We ran BEEF-vdW on Th₂Se₅ (space group Pbcn, no. 60) and found that its unit cell volume is 704.5 Å³ and its number of formula units Z is 4. We ran r2SCAN+rVV10 on AgGaSe₂ (space group P3₂21, no. 154) and found that its unit cell volume is 282.7 Å³ and its number of formula units Z is 3. We ran DFT (LDA) on L12 ScIn₃ and found that its unit cell volume (4 atoms) is 84.76 Å³ and its volume per atom is 21.19 Å³. We ran DFT-PBEsol on RbTmO₂ (space group R3̄m, no. 166) and found that its unit cell volume (hexagonal axes, 12 atoms) is 195.1 Å³. When Y₃Ni₇P₄ (space group C2/m, no. 12) is calculated with DFT-r2SCAN, the unit cell volume (28 atoms) is 390.9 Å³. When PbBi₃Ge₅O₁₄(AsO₄) (space group P1, no. 1) is calculated with DFT-HSE06, the unit cell volume is 876.4 Å³, the number of atoms in the cell is 56 and the volume per atom is 15.65 Å³. When alpha-Bi₂SeO₅ is calculated with rVV10, the unit cell volume (Z = 8) is 1051 Å³ and the volume per atom is 16.43 Å³. We ran PET-OMat-S (machine-learned potential) on BaMgAu2 (space group R-3m) and found that its unit cell volume (hexagonal axes, 12 atoms) is 332.1 Å³. When CuZnPS₄ (space group I4̄, no. 82) is calculated with DFT-PBE, the unit cell volume (Z = 2) is 272.7 Å³. We ran MACE-MPA-0 (machine-learned potential) on Sc₅Ga₃ (space group P6₃/mcm, no. 193) and found that its unit cell volume (16 atoms) is 341.1 Å³. When α2-Ti₃Ga is calculated with DFT-HSE06, the unit cell volume (8 atoms) is 129.0 Å³. We ran DFT-HSE06 on Ti₆C (space group P3̄1m, no. 162) and found that its unit cell volume (Z = 1) is 109.4 Å³. When K₈PbTe₆ (space group I4̄2m, no. 121) is calculated with r2SCAN+rVV10, the unit cell volume (Z = 2) is 1100 Å³. When Mo₂CrN₃ (space group R32, no. 155) is calculated with MS2, the unit cell volume (hexagonal axes, 36 atoms) is 337.6 Å³. When Sc₄AsTeSeS (space group P2/m, no. 10) is calculated with DFT-PBEsol, the unit cell volume (8 atoms) is 161.1 Å³ and the volume per atom is 20.14 Å³. When TiSiO₄ (space group P2, no. 3) is calculated with PBE+U, the unit cell volume is 301.5 Å³ and the number of formula units Z is 3. We ran DFT-PBEsol on MoPt2-type VPt₂ and found that its unit cell volume (6 atoms) is 85.06 Å³. We ran optB88-vdW on BaPdSnSi₂ (space group I4mm, no. 107) and found that its unit cell volume (10 atoms) is 234.7 Å³ and its volume per atom is 23.47 Å³. When LiIr (space group P-6m2) is calculated with PET-OMAD-S (machine-learned potential), the unit cell volume (2 atoms) is 26.26 Å³ and the volume per atom is 13.13 Å³. When Mg4La2PtZn (space group Amm2) is calculated with AM05, the unit cell volume is 370.7 Å³ and the number of atoms in the cell is 16. When Y2Ni5Cu5 (space group Pmmm) is calculated with DFT-r2SCAN, the unit cell volume (Z = 1) is 165.4 Å³. We ran r2SCAN+rVV10 on PdAu₂AgIn (space group P3m1, no. 156) and found that its unit cell volume (Z = 1) is 96.19 Å³ and its volume per atom is 19.24 Å³. When MgV4S8 (space group F-43m) is calculated with DFT-r2SCAN, the unit cell volume is 961.0 Å³ and the number of atoms in the cell is 52. We ran DFT-HSE06 on Nb5CrN6 (space group C2/m) (remark: not the ground state) and found that its unit cell volume is 246.5 Å³ and its number of formula units Z is 2.